First-principles data

We ran r2SCAN+D3(BJ) on C3H5NS2 (P-1) and found that its unit cell volume (Z = 2) is 240.5 Å³ and its volume per atom is 10.93 Å³.
We ran PBEsol on TaTeSe3 (Ama2) and found that its unit-cell volume (Z = 4) is 474.4 Å³.
We ran HSE12s on WZrTa2Ge2 (I4mm) and found that its cell volume V (Z = 2) is 208.4 Å³.
We ran LDA on CaLaCdCu (F-43m) and found that its volume of the unit cell is 385.9 Å³, its number of formula units Z is 4 and its volume per atom is 24.12 Å³.
When Ta2NbN3 (P-6) is calculated with PBE, the unit-cell volume is 69.35 Å³ and the number of atoms in the cell is 6.
We ran PET-OMat-S (machine-learned potential) on Sr2Sn (Fm-3m) and found that its unit cell volume (Z = 4) is 517.7 Å³.
We ran r2SCAN+rVV10 on Mn2FeSn (F-43m) and found that its cell volume is 234.6 Å³ and its number of formula units Z is 4.
When PdPtS2 (R3m) is calculated with r2SCAN+rVV10, the cell volume V (hexagonal axes) is 211.2 Å³, the number of formula units Z is 3 and the volume per atom is 17.60 Å³.
We ran r2SCAN on In4SiO8 (C2/m) and found that its volume of the unit cell (Z = 2) is 338.5 Å³.
When Sn2C (Fm-3m) is calculated with PET-OMat-S (machine-learned potential), the unit cell volume (Z = 4) is 256.2 Å³.
When Cu2NI (C2) is calculated with PBE+D4, the cell volume V is 160.3 Å³, the number of formula units Z is 2 and the volume per atom is 20.03 Å³.
We ran PBE on K4SbTaO6 (P3) and found that its cell volume is 214.2 Å³ and its number of atoms in the cell is 12.
We ran r2SCAN on wolframite-type MgMoO4 (P2/c) and found that its unit cell volume (Z = 2) is 130.6 Å³.
When ordered Sn0.25Si0.25Ge0.5 (P3m1) is calculated with PET-OMAD-S (machine-learned potential), the cell volume is 99.43 Å³ and the number of atoms in the cell is 4.
We ran rev-vdW-DF2 on 1T-niobium(IV) sulfide and found that its unit-cell volume is 56.69 Å³ and its number of atoms in the cell is 3.
We ran r2SCAN+SOC on BeTe (F-43m) and found that its cell volume V is 181.1 Å³ and its number of formula units Z is 4.
When c-hafnium dioxide is calculated with r2SCAN, the unit cell volume (12 atoms) is 127.4 Å³.
We ran MACE-MPA-0 (machine-learned potential) on Y3Ni4Sn4 (Immm) and found that its unit cell volume (22 atoms) is 442.4 Å³.
When Fe5As4 (I4/m) is calculated with r2SCAN, the cell volume is 263.7 Å³ and the number of formula units Z is 2.
When TiSi2C2Sn (P3m1) is calculated with SevenNet-l3i5 (machine-learned potential), the cell volume is 91.96 Å³ and the number of formula units Z is 1.
We ran PBE0 on α-dimagnesium silicate and found that its cell volume V (28 atoms) is 289.5 Å³ and its volume per atom is 10.34 Å³.
We ran PBE+U on Ba2RhCrO5 (Fmmm) and found that its volume of the unit cell (Z = 8) is 1118 Å³ and its volume per atom is 15.53 Å³.
We ran MS0 on Cr (P63/mmc) and found that its volume of the conventional unit cell (4 atoms) is 46.01 Å³.
We ran r2SCAN+U on Fe4Sc2O9 (R-3c) and found that its cell volume V (hexagonal axes, Z = 6) is 990.9 Å³.
We ran r2SCAN+rVV10 on InScAl2O6 (P2_1/c) and found that its conventional cell volume (Z = 2) is 215.8 Å³.
When ZrV2C (Cmmm) is calculated with r2SCAN+rVV10, the unit cell volume (8 atoms) is 110.0 Å³.
We ran r2SCAN on lanthanum monoantimonide (P6_3/mmc) and found that its cell volume (Z = 2) is 173.6 Å³.
We ran PBE+D3(BJ) on MnBi2Se2Te2 (R-3m) and found that its unit cell volume (hexagonal axes) is 587.2 Å³ and its number of atoms in the cell is 21.
When PtIrSi (F-43m) is calculated with PET-OMat-S (machine-learned potential), the cell volume V (Z = 4) is 183.4 Å³ and the volume per atom is 15.28 Å³.
When Zr2BAs (P6_3/mmc) is calculated with r2SCAN, the unit cell volume (8 atoms) is 140.5 Å³.
When In2GaSb3 (Imm2) is calculated with PBEsol, the conventional cell volume (12 atoms) is 387.2 Å³ and the volume per atom is 32.27 Å³.
We ran HSE06+D3(BJ) on ZrSnSe2Te2 (P2/m) and found that its unit cell volume is 164.4 Å³, its number of formula units Z is 1 and its volume per atom is 27.39 Å³.